Calculated properties

[r2SCAN+rVV10 with HSE06 band edges] La3CuSiSe7 in P63, vacancy on the Cu sublattice, at the defect's most favorable μ limit (remark: further charges may be stable): formation energy at the VBM for charge state +1 = 1.04 eV, formation energy at the VBM for charge state 0 = 0.82 eV, formation energy at the VBM for charge state -1 = 1.10 eV
[a hydrogen-like model (on r2SCAN+rVV10's band mass)] zinc gallium tin nitride ZnGa2SnN4 in Pc, vacancy on the N sublattice (remark: a hydrogen-like estimate): DD-RSH-CAM donor ionization energy = 0.02 eV